First-principles data

SnV₃S₆ (P6₃/mcm); r2SCAN; energy above hull: 75 meV/atom; cohesive energy: 4.48 eV/atom; density: 3.90 g/cm³; formation energy with spin-orbit coupling: -0.982 eV/atom